Calculations on CsAg2SbCl6 in R3 with r2SCAN+rVV10 yield an ab-plane effective electron mass of 1.4 mₑ and a m_e*[001] of 5.4 mₑ.
Calculations on triclinic Ca4GeN4 in #2 with r²SCAN yield an effective mass of electrons at an angle of 14° to [10−1] of 0.34 mₑ, an effective mass of electrons at an angle of 10° to [1−11] of 0.36 mₑ and a m_e* at 12° from b of 0.46 mₑ.
Calculations on tetragonal Mg2SnSiN4 in #121 with r²SCAN yield an ab-plane effective electron mass of 0.24 mₑ and a m_e*[001] of 0.31 mₑ.
Calculations on NiWO(PO4)2 in Pnma with r2SCAN+U yield an effective mass of electrons along the crystallographic b axis of 1.6 mₑ, an electron effective mass along [100] of 18 mₑ and a m_e*[001] of 49 mₑ.
Calculations on rhombohedral LiCr2SbO6 in #146 with r2SCAN+U yield an ab-plane effective electron mass of 1.6 mₑ and a m_e*[001] of 2.5 mₑ.
With r2SCAN+rVV10, we obtain for trigonal LiAgNpBr6 in #163 an ab-plane effective electron mass of 22 mₑ and a m_e*[001] of 14 mₑ.
With r2SCAN+U+rVV10, we obtain for monoclinic NiMn5O12 in #12 an electron effective mass at 6° from the a axis of 2.4 mₑ, an effective mass of electrons along the crystallographic b axis of 2.8 mₑ and an electron mass 6° off the ab-plane normal of 5.1 mₑ.
Calculations on monoclinic Sr(BrO3)2·H2O in #15 with r²SCAN yield an electron effective mass m_e* at 8° from c of 0.73 mₑ, an electron effective mass at 8° from the normal to the bc plane of 1.3 mₑ and an effective mass of electrons along the crystallographic b axis of 16 mₑ.